Simulation summary

Formula & Symmetry & Method & Result \\
\hline
InGa & P4/mmm, #123 & DFT-r2SCAN & cell volume V 44.38 Å³; number of formula units Z 1 \\
Li2MnSiO4(CO3) & P2_1/m, #11 & r2SCAN+U & volume of the conventional unit cell (24 atoms) 254.6 Å³ \\
Bi2RuO5 & P21/c & r2SCAN+rVV10 & unit cell volume (Z = 4) 409.0 Å³ \\
VBiO5 & C2/c & DFT-PBEsol & volume of the unit cell (Z = 4) 444.3 Å³ \\